Calculated properties

Calculations on Ni6Te3Se (space group #146) with GGA-PBEsol yield a volume of the unit cell (hexagonal axes) of 492.4 Å³ and a number of formula units Z of 3.
Calculations on Au4Pd3 (space group I4/mmm) with SevenNet-l3i5 (machine-learned potential) yield a volume of the unit cell (Z = 2) of 236.9 Å³.
Calculations on InMo3Te3 (space group #176) with r2SCAN+rVV10 yield a volume of the unit cell of 356.3 Å³ and a number of formula units Z of 2.
Calculations on Ti4AgC3 (space group P63/mmc) with r²SCAN yield a volume of the unit cell (Z = 2) of 195.2 Å³.
With GGA-PBEsol, we obtain for La3P2Te (space group #71) a volume of the unit cell of 343.3 Å³ and a number of formula units Z of 2.
With GGA-PBEsol, we obtain for In2GaAlAs4 (space group I-42m) a volume of the unit cell of 405.2 Å³ and a number of atoms in the cell of 16.
Calculations on ZrNb4 (space group #12) with GGA-PBEsol yield a volume of the unit cell of 182.8 Å³ and a number of formula units Z of 2.
With MS2, we obtain for LiZrRhGe (space group #216) a volume of the unit cell (16 atoms) of 239.0 Å³.